Within GGA-PBEsol, SnNiLa$_2$ (R3m, No. 160) is found to have a near-Fermi-level density of states (DOS, window half-width ≈ 0.2 eV) of 0.488 states/eV per atom and a ⟨v$_F$⟩ of 3.428 10⁵ m/s.

Within r²SCAN, Rh$_5$ZrSc$_4$ (110) (P4/mmm, No. 123) (thickness t = 6.8 Å) is found to have a near-Fermi-level density of states (DOS, window half-width ≈ 0.2 eV) of 0.558 states/eV per atom.

Within HSE, GaInHf$_4$N$_2$ (P$\bar{6}$m2, No. 187) is found to have a near-Fermi-level density of states (DOS, window half-width ≈ 0.2 eV) of 0.267 states/eV per atom.

Within MS-PBEl, MoZr$_3$CN$_3$ (P4/mmm, No. 123) is found to have a near-Fermi-level density of states (DOS, window half-width ≈ 0.2 eV) of 0.471 states/eV per atom.

PbMo$_3$Nb$_3$Ge (R3, No. 146) was studied in LDA, where its near-Fermi-level density of states (DOS, window half-width ≈ 0.2 eV) equals 0.456 states/eV per atom.

Within GGA-PBEsol, Pt$_3$Yb (111) (Pm$\bar{3}$m, No. 221) (thickness t = 7.0 Å) (remark: doubtful) is found to have a near-Fermi-level density of states (DOS, window half-width ≈ 0.2 eV) of 4.360 states/eV per atom.

LaCoSi (I41md) (on the lattice of LaPdSi) was studied in r2SCAN+rVV10, where its near-Fermi-level density of states (DOS, window half-width ≈ 0.2 eV) equals 1.025 states/eV per atom.

Al$_3$AuSc$_2$ (R$\bar{3}$m, No. 166) was studied in HSE, where its near-Fermi-level density of states (DOS, window half-width ≈ 0.2 eV) equals 0.631 states/eV per atom.

bismuth monoiodide (BiI) (F$\bar{4}$3m, No. 216) was studied in LDA (VWN), where its near-Fermi-level density of states (DOS, window half-width ≈ 0.2 eV) equals 1.177 states/eV per atom and its ⟨v$_F$⟩ equals 3.586 10⁵ m/s.

La2PdNiSb2 (P-6m2) was studied in LDA, where its near-Fermi-level density of states (DOS, window half-width ≈ 0.2 eV) equals 0.571 states/eV per atom.

Within vdW-DF, Ir$_3$Cr (Pm$\bar{3}$m, No. 221) is found to have a near-Fermi-level density of states (DOS, window half-width ≈ 0.2 eV) of 0.782 states/eV per atom, a ⟨v$_F$⟩ of 5.405 10⁵ m/s, an electron spin polarization in an energy window around E$_F$ of 39.94 % and a maximum local spin moment of 1.932 Bohr magnetons.

NbC (P-6m2) was studied in OFR2, where its near-Fermi-level density of states (DOS, window half-width ≈ 0.2 eV) equals 0.829 states/eV per atom and its ⟨v$_F$⟩ equals 3.614 10⁵ m/s.

Within rMS-RPBEl, Y$_3$SbTe$_2$ (P$\bar{3}$m1, No. 164) (with the lattice vectors of In$_3$SbTe$_2$) is found to have a near-Fermi-level density of states (DOS, window half-width ≈ 0.2 eV) of 0.479 states/eV per atom.

Within PBEsol+U, In$_3$ZnNd (I4mm, No. 107) is found to have a near-Fermi-level density of states (DOS, window half-width ≈ 0.2 eV) of 0.891 states/eV per atom, an electron spin polarization in an energy window around E$_F$ of 71.11 % and a maximum local spin moment of 3.137 Bohr magnetons.

Ag2HgPbS2Te2 (C2) was studied in GGA-PBEsol, where its near-Fermi-level density of states (DOS, window half-width ≈ 0.2 eV) equals 0.252 states/eV per atom.

Ta$_5$CoNb$_2$ (Imm2, No. 44) was studied in r2SCAN+rVV10, where its near-Fermi-level density of states (DOS, window half-width ≈ 0.2 eV) equals 0.926 states/eV per atom.

Within r²SCAN, Ni$_5$Pt (110) (P4/mmm, No. 123) (thickness t = 7.3 Å) is found to have a near-Fermi-level density of states (DOS, window half-width ≈ 0.2 eV) of 1.206 states/eV per atom, an electron spin polarization in an energy window around E$_F$ of -71.97 % and a maximum local spin moment of 0.946 Bohr magnetons.

Pt2CuIn (Pmmm) was studied in LDA (VWN), where its near-Fermi-level density of states (DOS, window half-width ≈ 0.2 eV) equals 0.260 states/eV per atom and its ⟨v$_F$⟩ equals 8.897 10⁵ m/s.

manganese aluminum (MnAl) (P4/mmm, No. 123) was studied in HSE, where its near-Fermi-level density of states (DOS, window half-width ≈ 0.2 eV) equals 0.317 states/eV per atom, its electron spin polarization in an energy window around E$_F$ equals -55.59 % and its maximum local spin moment equals 3.901 Bohr magnetons. When MnAl (τ, P4/mmm) is measured, the ordered moment is 1.94 μB (for Mn).

ordered Al$_{0.5}$In$_{0.5}$Sc (P4/mmm, No. 123) was studied in LDA, where its near-Fermi-level density of states (DOS, window half-width ≈ 0.2 eV) equals 0.932 states/eV per atom and its ⟨v$_F$⟩ equals 2.876 10⁵ m/s.

Pt$_2$Sc$_2$Mg (P4/mbm, No. 127) was studied in LDA (remark: doubtful), where its near-Fermi-level density of states (DOS, window half-width ≈ 0.2 eV) equals 0.864 states/eV per atom.

Within LDA, Mn$_3$VGe$_2$C$_2$ (P3m1, No. 156) is found to have a near-Fermi-level density of states (DOS, window half-width ≈ 0.2 eV) of 0.708 states/eV per atom, an electron spin polarization in an energy window around E$_F$ of -14.92 % and a maximum local spin moment of 1.778 Bohr magnetons.

Within GGA-PBEsol, Cu$_5$Ir (R32, No. 155) (under biaxial strain of -1.5% in the (10$\bar{1}$0) plane) is found to have a near-Fermi-level density of states (DOS, window half-width ≈ 0.2 eV) of 0.473 states/eV per atom, an E$_{strained}$ − E$_{unstrained}$ of 4.449 meV atom⁻¹ and a direction-averaged in-plane stress σ$_{ip}$ (positive for tension) of -3.933 GPa.

Within SCAN, Al$_3$Mn$_4$Ti$_2$ (P$\bar{3}$m1, No. 164) is found to have a near-Fermi-level density of states (DOS, window half-width ≈ 0.2 eV) of 0.367 states/eV per atom, an electron spin polarization in an energy window around E$_F$ of -98.81 % and a maximum local spin moment of 1.966 Bohr magnetons.